Computed values

Rb3V3O8 (space group P-3m1) | r²SCAN+U | electron effective mass: 48.00 m0
Ca1 H3 K1 (space group Pnma, orthorhombic) | r²SCAN | electron effective mass: 0.60 m0
C14H10ClNO6 (space group P-1) | r²SCAN+rVV10 | electron effective mass: 6.20 m0
Ag1 S2 Y1 (space group Imma, orthorhombic) | r²SCAN | electron effective mass: 0.30 m0
K1 Li1 S3 Zr1 (space group P21/m, monoclinic) | r²SCAN | electron effective mass: 1.10 m0
KCuGaF6 (space group P21/c) | r²SCAN | electron effective mass: 18.00 m0
Be17 Ca12 O29 (space group F-43m, cubic) | r²SCAN | electron effective mass: 0.91 m0
Ag1 Be1 O4 V1 (space group I-4, tetragonal) | r²SCAN | electron effective mass: 1.98 m0
As1 Br6 Cs2 Tl1 (space group Fm-3m, cubic) | r²SCAN+rVV10 | electron effective mass: 0.28 m0
Cs3Na3Sb2 (space group P3m1) | GGA-PBEsol (remark: doubtful: the gap is so narrow that the bands may be inverted) | electron effective mass: 0.13 m0
Bi14 Cr1 O24 (space group P1, triclinic) | r²SCAN | electron effective mass: 41.00 m0
As3 Cs1 O12 Zr2 (space group R-3c, rhombohedral) | r²SCAN, without spin-orbit coupling, over all directions | electron effective mass: 6.14 m0